Computed values

According to RPBE, YScFe$_{2}$CoIr [Cm] (compare: mixture) has a volume in RPBE of 16.25 Å³ per atom, a formation energy in RPBE of -0.407 eV per atom and a largest moment on an atom in RPBE of 2.45 μB.